Computed values

| Compound | Space group | Case | Theory | Result |
|---|---|---|---|---|
| matlockite-type PrOCl | - | at 600 K | r²SCAN | median speed (heat carriers along the worst direction) 1.7 km/s; median lifetime (heat carriers along the worst direction) 4.3 ps |
| YSb3S6 | P21/m | at 300 K | r2SCAN+rVV10 | median speed (heat carriers along the worst direction) 1.5 km/s; median lifetime (heat carriers along the worst direction) 36 ps |
| Ca<sub>2</sub>NCl | R-3m, #166 | at 600 K | r²SCAN | median speed (heat carriers along the worst direction) 2.3 km/s; median lifetime (heat carriers along the worst direction) 2.9 ps |
| K2LiVO4 | C2/m | at 300 K | r²SCAN | median speed (heat carriers) 2.4 km/s |
| potassium zinc arsenide KZnAs | P6<sub>3</sub>/mmc, #194 | at 600 K | r2SCAN+rVV10 | median speed (heat carriers along the best direction) 2.2 km/s; median lifetime (heat carriers along the best direction) 3.9 ps |
| CdCl2-type CoCl<sub>2</sub> | R-3m, #166 | at 300 K | r2SCAN+U+rVV10 | median speed (heat carriers along the best direction) 2.4 km/s; median lifetime (heat carriers along the best direction) 5.2 ps |
| calcium tin sulfide Ca<sub>3</sub>Sn<sub>2</sub>S<sub>7</sub> | P6<sub>3</sub>, #173 | at 600 K | r2SCAN+rVV10 | median speed (heat carriers along the best direction) 2.7 km/s; median lifetime (heat carriers along the best direction) 6.4 ps |
| CrMo<sub>2</sub>Se<sub>4</sub>S<sub>2</sub> | Pc, #7 | at 300 K | r2SCAN+rVV10 | median speed (heat carriers along the best direction) 2.7 km/s; median lifetime (heat carriers along the best direction) 29 ps |
| WMoSe2S2 | P3m1 | at 300 K | r2SCAN+rVV10 | median speed (heat carriers along the best direction) 2.5 km/s; median lifetime (heat carriers along the best direction) 45 ps |
| lanthanum iodide LaI<sub>3</sub> | Cmcm, #63 | at 600 K | r2SCAN+rVV10 | median speed (heat carriers along the best direction) 1.2 km/s; median lifetime (heat carriers along the best direction) 4.5 ps |
| GeAs<sub>2</sub>O<sub>7</sub> | P-1, #2 | at 300 K | r²SCAN | median speed (heat carriers along the worst direction) 1.8 km/s; median lifetime (heat carriers along the worst direction) 13 ps |
| zinc indium oxide ZnIn<sub>2</sub>O<sub>4</sub> | Pnma, #62 | at 300 K | r²SCAN | median speed (heat carriers along the best direction) 2.0 km/s; median lifetime (heat carriers along the best direction) 8.6 ps |
| strontium ruthenium osmium oxide SrRuOsO<sub>6</sub> | P312, #149 | at 300 K | r²SCAN | median speed (heat carriers along the best direction) 1.8 km/s; median lifetime (heat carriers along the best direction) 10 ps |
| BaGa2Se4 | Cccm | at 300 K | r2SCAN+rVV10 | median speed (heat carriers along the worst direction) 1.3 km/s; median lifetime (heat carriers along the worst direction) 24 ps |
| Mg(OH)F | Pnma, #62 | at 300 K | r²SCAN | median speed (heat carriers along the best direction) 3.1 km/s; median lifetime (heat carriers along the best direction) 3.4 ps |
| FeAl2TeO8 | Cmmm | at 300 K | r2SCAN+U | median speed (heat carriers along the worst direction) 3.2 km/s; median lifetime (heat carriers along the worst direction) 14 ps |